Calculated properties

compound  space group  functional  remark  highest magnetic moment on any atom [μ_B]  spontaneous magnetization [T]  abs((N_↑ − N_↓)/(N_↑ + N_↓)) at EF [%]  energy advantage of parallel spin alignment over the best alternative arrangement [meV per magnetic atom]
triclinic CuAg₂SbO₄  P1, no. 1  r²SCAN+rVV10  the magnetic order is undecided  0.72  0.06  74  -2